When Al4BaO7 [C2/c] is calculated with DFT (r2SCAN), the magnetic moment is 0.00 μB per atom.